Simulation summary

* RuPt$_{2}$AgCu$_{4}$ (R-3m): PET-OMat-S (machine-learned potential) unit cell volume (hexagonal axes) 330.2 Å³, number of formula units Z 3
* RbICl (P-1): rev-vdW-DF2 unit cell volume 237.5 Å³, number of formula units Z 2
* Hf$_{2}$SnSb$_{3}$ (P-4m2): mBEEF unit cell volume (Z = 1) 137.7 Å³
* Yb2NiAg2Zn4 (Cm): DFT (r2SCAN) unit cell volume 308.9 Å³, number of atoms in the cell 18, volume per atom 17.16 Å³
* GdAg$_{3}$Ga$_{6}$Al (R-3c): PBE+U unit cell volume (hexagonal axes) 1259 Å³, number of atoms in the cell 66
* Ag$_{3}$NbTe$_{4}$ (P-43m): r2SCAN+rVV10 unit cell volume (8 atoms) 254.6 Å³
* PtFeCo$_{6}$ (Cmmm): optPBE-vdW unit cell volume 188.6 Å³, number of formula units Z 2
* Li$_{6}$CaCl$_{8}$ (Fm-3m): r2SCAN+rVV10 unit cell volume (60 atoms) 1115 Å³